{"compound": "Ti₄ReN₅", "space_group": "I4/m, tetragonal", "method": "r²SCAN", "conventional cell volume [Å³]": 191.0, "number of formula units Z": 2}
{"compound": "Hf2TaS5Te", "space_group": "P3m1", "method": "rVV10", "unit cell volume [Å³]": 206.9, "number of atoms in the cell": 9, "volume per atom [Å³]": 22.99}
{"compound": "cubic perovskite potassium cadmium trifluoride", "method": "DFT-LDA", "unit cell volume [Å³]": 79.36, "number of atoms in the cell": 5}
{"compound": "TaNbCS₂", "space_group": "C2/m, monoclinic", "method": "rVV10", "unit cell volume [Å³]": 327.4, "number of atoms in the cell": 20}
{"compound": "Cs₂SiTeSe₂", "space_group": "C2/m, monoclinic", "method": "r2SCAN+rVV10", "conventional cell volume [Å³]": 925.2, "number of formula units Z": 4, "volume per atom [Å³]": 38.55}
{"compound": "CuNbMo₁₄", "space_group": "Cmmm, orthorhombic", "method": "GGA-PBEsol", "cell volume [Å³]": 489.2, "number of atoms in the cell": 32}
{"compound": "Al₃PAs₂", "space_group": "Imm2, orthorhombic", "method": "BLYP", "unit cell volume (Z = 2) [Å³]": 280.0, "volume per atom [Å³]": 23.34}
{"compound": "lead(II) tellurite", "space_group": "P2₁/c, monoclinic", "method": "GGA-PBEsol", "conventional cell volume [Å³]": 347.2, "number of formula units Z": 4, "volume per atom [Å³]": 17.36}
{"compound": "TbTlS₂", "space_group": "R3̄m, rhombohedral", "method": "MACE-MPA-0 (machine-learned potential)", "conventional cell volume (hexagonal axes, 12 atoms) [Å³]": 321.6}
{"compound": "TmTh2Pt2AgPbSn2", "space_group": "P3m1", "method": "HSEsol", "volume of the unit cell (9 atoms) [Å³]": 225.7}
{"compound": "Zn₂SeTe", "space_group": "R3m, rhombohedral", "method": "DFT-LDA", "cell volume (hexagonal axes) [Å³]": 301.1, "number of formula units Z": 3}
{"compound": "ZrTi₃Si₈", "space_group": "C222, orthorhombic", "method": "GGA-PBE", "volume of the unit cell (24 atoms) [Å³]": 355.7, "volume per atom [Å³]": 14.82}
{"compound": "HfMoSi", "space_group": "Pnma, orthorhombic", "method": "PET-MAD-S 1.6 (machine-learned potential)", "unit cell volume (12 atoms) [Å³]": 197.6}
{"compound": "HfZrSe4", "space_group": "P2/m", "method": "r2SCAN+rVV10", "unit cell volume [Å³]": 152.5, "number of atoms in the cell": 6, "volume per atom [Å³]": 25.42}
{"compound": "rock-salt SrO", "space_group": "Fm-3m", "method": "PET-OMat-S (machine-learned potential)", "conventional cell volume [Å³]": 140.9, "number of formula units Z": 4}
{"compound": "In₄P₃Bi", "space_group": "I4̄2m, tetragonal", "method": "DFT-LDA", "cell volume [Å³]": 434.3, "number of formula units Z": 2}
{"compound": "CoNi₃Fe₄", "space_group": "R3m, rhombohedral", "method": "r²SCAN", "unit cell volume (hexagonal axes) [Å³]": 270.8, "number of formula units Z": 3}
{"compound": "nickelic sulfate", "space_group": "R3̄, rhombohedral", "method": "r2SCAN+U", "volume of the unit cell (hexagonal axes) [Å³]": 1252, "number of atoms in the cell": 102}
{"compound": "Ga₃Bi", "space_group": "P6₃/mmc, hexagonal", "method": "r²SCAN", "remark": "doubtful: it relaxed to a cell whose proportions differ from the given one's by over 8%", "cell volume [Å³]": 180.4, "number of atoms in the cell": 8, "volume per atom [Å³]": 22.55}
{"compound": "LuYNiRh", "space_group": "F-43m", "method": "r²SCAN", "volume of the unit cell [Å³]": 302.9, "number of formula units Z": 4}
{"compound": "Ba₂SrLu₄O₉", "space_group": "R3, rhombohedral", "method": "HSE", "conventional cell volume (hexagonal axes, Z = 3) [Å³]": 768.1}
{"compound": "C₆H₁₆Cl₂CuN₈O₂S₂", "space_group": "P2₁/c, monoclinic", "method": "r2SCAN+rVV10", "cell volume [Å³]": 758.5, "number of formula units Z": 2}
{"compound": "Sc2CoSn6", "space_group": "Cmmm", "method": "r²SCAN", "unit-cell volume [Å³]": 401.2, "number of atoms in the cell": 18}
{"compound": "AmSi₂O₂N₂", "space_group": "P1, triclinic", "method": "r²SCAN", "unit cell volume (28 atoms) [Å³]": 363.4}